DFT results

Q: What does r²SCAN give for orthorhombic NiSn6Tm2 (Cmmm, no. 65)?
A: The energy width ΔE of the hyperbolic window is 0.00 eV and the mean ε2 over 800–2500 nm (interband only, no Drude term) is 40.

Task: estimate the r²SCAN result for tetragonal AgGa2In2 (P4/mbm, no. 127).
Answer: Vzz(Ga) 2.95 ×10²¹ V/m², ηQ(Ga) 0.28, magnitude of CQ(Ga) 12.2 MHz and highest-frequency Ga NQR line 6.18 MHz

Task: estimate the r²SCAN result for rhombohedral Cr2MgSe6Sn (R3, no. 146) (T/K = 600).
Answer: 50% thermal conductivity accumulation frequency 43 cm-1 and 90% thermal conductivity accumulation frequency 104 cm-1

Q: What does r²SCAN give for rhombohedral Ni2ScSn2Ti (R3m, no. 160)?
A: The interband ε2 at 3 eV is 18 and the interband ε2 at 5 eV is 8.9.

Q: What does r²SCAN give for orthorhombic AuGe4Rb3 (Pmmn, no. 59)?
A: The mh* along c is 0.21 m0, the a-axis hole effective mass is 3.5 m0 and the b-axis hole effective mass is 48 m0.

Q: What does r²SCAN give for orthorhombic FeLu3O6 (Cmc21, no. 36) (cell parameters taken from La3FeO6) (remark: doubtful: a control may not isolate what it is meant to, or may not be quite as described)?
A: The absorption edge at α = 10 μm⁻¹ is 3.426 eV.

Task: estimate the HSE06 result for MnInF3 (P-1).
Answer: computed band gap 2.05 eV

Q: What does r2SCAN+SOC give for electron transport in rhombohedral KLi6O6Ta (R-3m, no. 166)?
A: The S (300 K, doping 1e+18 cm⁻³) is -726 uV/K, the S (300 K, doping 1e+19 cm⁻³) is -528 uV/K, the S (300 K, doping 1e+20 cm⁻³) is -331 uV/K and the S (300 K, doping 1e+21 cm⁻³) is -144 uV/K.

Task: estimate the r²SCAN result for hexagonal Ca2Ga (P-62m, no. 189).
Answer: bare plasma frequency ωpl 2.58 eV, Fermi-surface rms average of vF 3.08 ×10⁵ m/s, bulk resistivity × electron mean free path 29.8 ×10⁻¹⁶ Ω m², min. plasma freq. 1.09 eV, maximum Drude plasma frequency 4.19 eV and ρ × λ (best axis) 13.5 ×10⁻¹⁶ Ω m²

Task: estimate the rVV10 result for W3MoSe2Te6 (P3m1).
Answer: volume per atom 25.2 Å^3/atom

Task: estimate the LDA result for tetragonal Cu2FePt (I-4m2, no. 119).
Answer: magnetocrystalline anisotropy energy density (positive for an easy axis) 2.562 MJ/m³, orbital magnetic moment of the most magnetic element 0.074 μ_B, Poisson's ratio (Voigt–Reuss–Hill average) 0.355, polycrystalline longitudinal sound velocity 4.907 km s⁻¹, vt (polycrystal) 2.328 km s⁻¹ and elastic-constant Debye temperature TD 340.4 K

Task: estimate the r2SCAN+SOC result for holes in Ba2ZrTiS6 (R-3m) (remark: The undoped crystal's own electrons and holes change the coefficient by 10 μV/K or more up to 10¹⁸ per cm³ at 300 K, up to 10¹⁹ at 600 K and up to 10²⁰ at 900 K, and the second set's often at heavier doping and lower temperature too. Those values, of which some even have their sign reversed, hang on the gap, and on giving electrons and holes the same relaxation time. r2SCAN usually makes a gap too narrow. HSE06 gives these bands a gap of 0.64 eV).
Answer: S (300 K, doping 1e+18 cm⁻³) 285 uV/K, S (300 K, doping 1e+19 cm⁻³) 266 uV/K, S (300 K, doping 1e+20 cm⁻³) 115 uV/K and S (300 K, doping 1e+21 cm⁻³) 78 uV/K

Q: What does HSE06 give for Cd2Sn2AsP2Sb (C2)?
A: The hole effective mass (harmonic mean over directions) is 0.103 m0 and the mixing enthalpy with respect to C2 Cd2Sn2As3Sb and C2 Cd2Sn2P3Sb is 5.544 meV per atom.

Q: What does r²SCAN give for CaMg2Sn2 (I4/mmm)?
A: The Ca 3d PDOS at EF (states/eV/Ca atom) is 0.28, the Sn 5s PDOS at EF (states/eV/Sn atom) is 0.053 and the Sn 5p PDOS at EF (states/eV/Sn atom) is 0.36.

Task: estimate the PBEsol result for monoclinic Ge3NbPt2 (Pm, no. 6).
Answer: bulk elastic modulus 150 GPa

Q: What does r2SCAN with HSE06 band edges give for Sr on the Sn site (SrSn) in orthorhombic O3SnSr (Imma, no. 74) (in the growth regime where the defect forms most readily) (remark: further charges may be stable; The perfect crystal gains by a distortion that a defect or a carrier set off in another calculation, so it is probably unstable at 0 K, and these numbers are for the undistorted form)?
A: The defect formation energy ΔHD,q (q = 0, EF = EV) is 4.98 eV, the defect formation energy ΔHD,q (q = -1, EF = EV) is 5.54 eV and the defect formation energy ΔHD,q (q = -2, EF = EV) is 6.98 eV.